Simulation summary

BaSc2Bi2 in I4/mmm
functional: r2SCAN+rVV10
Vzz at the Ba nucleus: -3.11 ×10²¹ V/m²
η of the EFG at Ba: 0.00
magnitude of CQ(Ba): 17.8 MHz
highest-frequency Ba NQR line: 8.88 MHz
Vzz at the Sc nucleus: 2.38 ×10²¹ V/m²
η of the EFG at Sc: 0.00

CaGa2Ge in Pnma
functional: DFT (r2SCAN)
Vzz at the Ca nucleus: -0.76 ×10²¹ V/m²
η of the EFG at Ca: 0.74
magnitude of CQ(Ca): 0.748 MHz
highest-frequency Ca NQR line: 0.151 MHz
Vzz at the Ge nucleus: 4.85 ×10²¹ V/m²
η of the EFG at Ge: 0.58

LiAgI2Br6 in P-1
functional: r2SCAN+rVV10
Vzz at the Li nucleus: 0.113 ×10²¹ V/m²
η of the EFG at Li: 0.28
magnitude of CQ(Li): 0.109 MHz
highest-frequency Li NQR line: 0.055 MHz
Vzz at the Ag nucleus: -5.39 ×10²¹ V/m²
η of the EFG at Ag: 0.53

MnFe14Ga in Cmmm
functional: DFT (r2SCAN)
Vzz at the Mn nucleus: 3.05 ×10²¹ V/m²
η of the EFG at Mn: 0.40
magnitude of CQ(Mn): 24.3 MHz
highest-frequency Mn NQR line: 7.07 MHz
Vzz at the Ga nucleus: 1.02 ×10²¹ V/m²
η of the EFG at Ga: 0.33

CrFeP in Pnma
functional: DFT (r2SCAN)
Vzz at the P nucleus: 2.13 ×10²¹ V/m²
η of the EFG at P: 0.97

YGaTe3 in Ama2
functional: r2SCAN+rVV10
Vzz at the Y nucleus: -2.51 ×10²¹ V/m²
η of the EFG at Y: 0.87
Vzz at the Ga nucleus: -2.02 ×10²¹ V/m²
η of the EFG at Ga: 0.84
magnitude of CQ(Ga): 8.37 MHz
highest-frequency Ga NQR line: 4.65 MHz

BaMgBiH in P3m1
functional: r2SCAN+rVV10
Vzz at the Ba nucleus: 4.85 ×10²¹ V/m²
η of the EFG at Ba: 0.00
magnitude of CQ(Ba): 27.7 MHz
highest-frequency Ba NQR line: 13.8 MHz
Vzz at the Mg nucleus: -0.18 ×10²¹ V/m²
η of the EFG at Mg: 0.00

Li2Ti2Ni2GaAl in P-4m2
functional: DFT (r2SCAN)
Vzz at the Li nucleus: -0.011 ×10²¹ V/m²
η of the EFG at Li: 0.84
magnitude of CQ(Li): 0.011 MHz
highest-frequency Li NQR line: 0.006 MHz
Vzz at the Ni nucleus: 0.46 ×10²¹ V/m²
η of the EFG at Ni: 0.94

Rh2AgB in R3m
functional: DFT (r2SCAN)
Vzz at the Ag nucleus: -1.83 ×10²¹ V/m²
η of the EFG at Ag: 0.00
Vzz at the B nucleus: -0.27 ×10²¹ V/m²
η of the EFG at B: 0.00
magnitude of CQ(B): 0.266 MHz
highest-frequency B NQR line: 0.133 MHz

RbYF4 in Cmcm
functional: DFT (r2SCAN)
Vzz at the Rb nucleus: 4.28 ×10²¹ V/m²
η of the EFG at Rb: 0.30
magnitude of CQ(Rb): 13.8 MHz
highest-frequency Rb NQR line: 7.01 MHz
Vzz at the Y nucleus: -8.12 ×10²¹ V/m²
η of the EFG at Y: 0.12

La8Ag2C in C2/m
functional: DFT (r2SCAN)
Vzz at the Ag nucleus: 6.36 ×10²¹ V/m²
η of the EFG at Ag: 0.67
Vzz at the C nucleus: -0.45 ×10²¹ V/m²
η of the EFG at C: 0.63

Ba2SrWO6 in I4/m
functional: DFT (r2SCAN)
Vzz at the Ba nucleus: -11.1 ×10²¹ V/m²
η of the EFG at Ba: 0.00
magnitude of CQ(Ba): 63.5 MHz
highest-frequency Ba NQR line: 31.7 MHz
Vzz at the Sr nucleus: -0.41 ×10²¹ V/m²
η of the EFG at Sr: 0.00

Sr3Pt2Si2 in Immm
functional: DFT (r2SCAN)
Vzz at the Si nucleus: -1.17 ×10²¹ V/m²
η of the EFG at Si: 0.80

Mg5Ag in Cm
functional: DFT (r2SCAN)
Vzz at the Ag nucleus: -0.83 ×10²¹ V/m²
η of the EFG at Ag: 0.63

Ag4TeS4 in I4/m
functional: DFT (r2SCAN)
Vzz at the Ag nucleus: 10.9 ×10²¹ V/m²
η of the EFG at Ag: 0.69
Vzz at the Te nucleus: -71.0 ×10²¹ V/m²
η of the EFG at Te: 0.00
Vzz at the S nucleus: 5.59 ×10²¹ V/m²
η of the EFG at S: 0.78

Nb2FeP in P21/m
functional: DFT (r2SCAN)
Vzz at the Fe nucleus: -0.75 ×10²¹ V/m²
η of the EFG at Fe: 1
Vzz at the P nucleus: -1.01 ×10²¹ V/m²
η of the EFG at P: 0.38